PBEsol+DMFT run on AlNi2Pd (P4/mmm, tetragonal), at 5 GPa finished: Sommerfeld parameter γ = 20.704 mJ/(mol K²)
PBEsol+DMFT run on Co4La2SbAs3 (Amm2, orthorhombic) finished: Sommerfeld parameter γ = 88.63 mJ/(mol K²)
PBEsol+DMFT run on Ir4Fe5 (I4/mmm, tetragonal), strained +1.2% in shear between [110] and [001] (remark: not the ground state) finished: Sommerfeld parameter γ = 62.262 mJ/(mol K²)
PBEsol+DMFT run on NiYSiN, (100) surface slab, slab thickness of about 7 Å, surface indexed in the ordered cell finished: Sommerfeld parameter γ = 6.524 mJ/(mol K²)
PBEsol+DMFT run on fcc Pd, +1.6% [111] uniaxial strain finished: Sommerfeld parameter γ = 6.733 mJ/(mol K²) [measured: unstrained Pd (Fm-3m): Sommerfeld coefficient 9.42 mJ/(mol K²) (low-temperature calorimetry)]
PBEsol+DMFT run on Al8CoFeTi2 (I4/mmm, tetragonal), cell parameters taken from Mn2FeCoAl8 finished: Sommerfeld parameter γ = 29.83 mJ/(mol K²)
PBEsol+DMFT run on PtPdCr6N2 (Fm-3m, cubic) finished: Sommerfeld parameter γ = 72.55 mJ/(mol K²)
PBEsol+DMFT run on VZrSb, (100) surface slab, slab thickness of about 8 Å, surface indexed in the ordered cell finished: Sommerfeld parameter γ = 6.048 mJ/(mol K²)
PBEsol+DMFT run on PtNiMo2Ti8 (I4/mmm, tetragonal) finished: Sommerfeld parameter γ = 42.79 mJ/(mol K²)
PBEsol+DMFT run on MoB (I41/amd, tetragonal) finished: Sommerfeld parameter γ = 1.632 mJ/(mol K²) [measured: MoB (phase not stated): Sommerfeld coefficient 2.32 mJ/(mol K²)]
PBEsol+DMFT run on Mo2CoPt2CuAl2 (P-4m2), on the lattice of Ti2CoPt2CuAl2 finished: Sommerfeld parameter γ = 62.944 mJ/(mol K²)
PBEsol+DMFT run on Ga2Cu4AgLiS8 (Amm2, orthorhombic), +1% biaxial strain parallel to (010) finished: Sommerfeld parameter γ = 22.94 mJ/(mol K²)